{"compound": "orthorhombic NdPS", "space_group": "Pnma", "system": "Br_S center, 4c site at fractional coordinates (0.48, 0.25, 0.69), growth optimized for forming this defect", "method": "r2SCAN with HSE06 band edges", "energy of formation for net charge +1 with the electron chemical potential at the VBM [eV]": -0.56, "energy of formation for net charge 0 with the electron chemical potential at the VBM [eV]": 0.18}
{"compound": "cubic Al₃InP₄", "space_group": "P-43m", "system": "Si_Al center, in the growth environment that most promotes this defect", "method": "r2SCAN with HSE06 band edges", "energy of formation for net charge +1 with the electron chemical potential at the VBM [eV]": -1.11, "energy of formation for net charge 0 with the electron chemical potential at the VBM [eV]": 1.22, "energy of formation for net charge -1 with the electron chemical potential at the VBM [eV]": 3.91}
{"compound": "triclinic Nb₃O₂₄Sc₁₁", "space_group": "P1", "system": "Er_Sc center, Wyckoff site 1a, (x, y, z) = (0.18, 0.36, 0.88), atomic chemical potentials minimizing the defect formation energy", "method": "r2SCAN with HSE06 band edges", "remark": "further charges may be stable", "energy of formation for net charge 0 with the electron chemical potential at the VBM [eV]": 0.53}
{"compound": "hexagonal AlBeLa₃S₇", "space_group": "P6₃", "system": "Si_Al center, in the growth environment that most promotes this defect", "method": "r2SCAN with HSE06 band edges", "remark": "further charges may be stable", "energy of formation for net charge +1 with the electron chemical potential at the VBM [eV]": -0.22, "energy of formation for net charge 0 with the electron chemical potential at the VBM [eV]": 1.52, "energy of formation for net charge -1 with the electron chemical potential at the VBM [eV]": 3.26}